Crystal; Symmetry; Method; Sliding barrier ΔE_slide [meV/Å^2]; Interlayer sliding barrier (at the harder gap if there are two) [meV/Å^2]
HfTeSe4; P2/m, no. 10; r2SCAN+rVV10; 1.83; 1.83